[DFT-LDA] hexagonal HfC2 (P6/mmm): cell volume (3 atoms) = 27.14 Å³, volume per atom = 9.046 Å³
[HSE06 hybrid DFT] trigonal W2Ge (P-3m1): cell volume (Z = 1) = 47.73 Å³, volume per atom = 15.91 Å³
[SevenNet-l3i5 (machine-learned potential)] trigonal Sn4PbGe3 (P3m1): cell volume (Z = 1) = 254.3 Å³
[GFN1-xTB (tight binding)] In5As4Sb (R3m): cell volume (hexagonal axes) = 881.9 Å³, number of formula units Z = 3